## cadmium sulfide (CdS) (space group P63mc), at a pressure of 1.5 GPa
DFT-PBEsol results
dilatation ΔV/V: -2.283 %

## MgAl2SnO6 (space group P-3m1), at a pressure of 4.5 GPa
HSE06+D3 results
dilatation ΔV/V: -5.932 %

## In3Ga5P2As6 (space group R3m), at a pressure of 1 GPa
DFT-r2SCAN results
dilatation ΔV/V: -1.421 %

## In2Al3P5 (space group I-4m2), at a pressure of 1 GPa
DFT-HSE06 results
dilatation ΔV/V: -1.186 %

## CaAuGa6 (space group P4/mmm), at a pressure of 20 GPa
DFT-r2SCAN results
dilatation ΔV/V: -17.67 %

## Ga2AlN2P (space group P3m1), at a pressure of 10 GPa
DFT-r2SCAN results
dilatation ΔV/V: -6.129 %